Simulation summary

According to r²SCAN, ZnAlAsS (space group R3m) (calculated at 300 K) has a heat-carrier mean free path (median) of 180 nm, a median v_g (heat carriers) of 2.9 km/s and a median relaxation time of heat-carrying phonons of 58 ps.
At the r²SCAN with hybrid band edges level, GaN with an amorphous Pr0.6Al0.4O1.5 overlayer (remark: a learned potential made the glass; this method failed a lab check: barrier for electrons; 4f levels left out) shows a conduction-band offset ΔE_c (Pr0.6Al0.4O1.5 relative to GaN) of 1.959 eV.
According to HSE06, Mn_Cu in strontium yttrium copper selenide (SrYCuSe3) (space group Cmcm) (1 out of 6) (remark: doubtful: the moment doesn't fit the electron count, so bands are partly filled on this k-mesh) has a calculated largest gap near E_F of 1.706 eV, a calculated HOMO-LUMO energy gap ΔE_HL of 0.000 eV, a total magnetization of the cell of 4.988 Bohr magnetons and a maximum spin magnetic moment on a single atom of 4.355 Bohr magnetons.
According to r²SCAN, MgZrIrIn intermetallic (space group F-43m) has an average self-force constant of Mg of 104 N/m, an average self-force constant of Zr of 200 N/m, an average self-force constant of Ir of 134 N/m and an average self-force constant of In of 144 N/m.
According to HSE06, Li5GaO4 (space group P2/m) has a calculated electronic band gap of 5.74 eV.
At the r²SCAN level, GeIrSe (space group P2_1) (calculated at 600 K) shows a phonon frequency at 50% of cumulative κ_lat (grain size 100 nm) of 78 1/cm and a phonon frequency at 90% of cumulative κ_lat (grain size 100 nm) of 137 1/cm.
At the r²SCAN+rVV10 level, copper gallium telluride (space group P3m1) shows a DOS at E_F with SOC of 0.18 per eV per atom.
According to r²SCAN, NbV3Mo2 intermetallic (space group P4/mmm) has a calculated electronic band gap of 0.00 eV.
At the HISS level, Co_Ru in Ti4RuNi3 intermetallic (space group P4/mmm) (1 out of 4) shows a density of electronic states g(E) within roughly 0.4 eV on either side of the Fermi level of 0.596 states/eV per atom.
According to r²SCAN+rVV10, La4C2S (space group R-3m) has an electric field gradient (EFG) V_zz at carbon nuclei of 0.24 ×10²¹ V/m², an EFG asymmetry parameter η at the C site of 0.00, an electric field gradient (EFG) V_zz at sulfur nuclei of 0.85 ×10²¹ V/m², an EFG asymmetry parameter η at the S site of 0.00, a S quadrupolar coupling magnitude of 1.43 MHz and a max. NQR freq. (S) of 0.714 MHz.
According to r²SCAN+rVV10, TlCu2AsBr6 (space group R-3) has a heat of formation of -0.45 eV/atom.
At the HSE06 level, the (010) Cd2HgS2Se surface (space group Imm2) (8.4 Å thick) shows a surface formation energy of 0.28 J/m².